DFT results

formula, symmetry, theory, centre wavenumber of the strongest Raman band [cm-1], area % of the strongest Raman peak, Raman efficiency (strongest line) [×10⁻⁹ per cm per sr], differential Raman cross section per unit volume summed over all lines [×10⁻⁹ per cm per sr], average high-frequency dielectric constant ε∞
Ca₂ZrF₈, No. 121, DFT (r2SCAN), 595, 40, 17, 42, 2.28
SrSe₃, No. 113, r2SCAN+rVV10 and r2SCAN, 229, 43, 18000, 41000, 8.02
CaMg₂BiP, No. 156, r2SCAN+rVV10 and r2SCAN, 239, 41, 2000, 5000, 8.89
lithium peroxide, No. 187, DFT (r2SCAN), 840, 95, 800, 840, 2.74
ScSbSe₃, No. 160, r2SCAN+rVV10 and r2SCAN, 94, 29, 18000, 64000, 12.17